First-principles data

r2SCAN meta-GGA predicts that Rb2HOBr in P21/m (-0.5% uniaxial strain along [001]) (remark: without LO-TO splitting) has a highest zone-center phonon frequency of 3767 cm-1.
HSE06 hybrid DFT gives TaTiO4 in P21/c an electronic permittivity of 5.02, a refractive index of 2.24, a birefringence of 0.141, a reflectance below the gap of 0.147 and an electronic polarisability of 9.38 Å³ per formula unit.
r2SCAN+D3(BJ) predicts that Al2SeSI2 in P-1 (remark: doubtful) has a mean electron effective mass of 0.51 m_e.
r2SCAN+U predicts that BiCrWO6 in P42nm (at 600 K) has a frequency below which heat is carried (50%) of 62 cm-1 and a frequency below which heat is carried (90%) of 445 cm-1.